First-principles data

Task: estimate the DFT-r2SCAN result for RuZn3 on a 4H-SiC (000-1) substrate.
Answer: interfacial energy 1.29 J m⁻²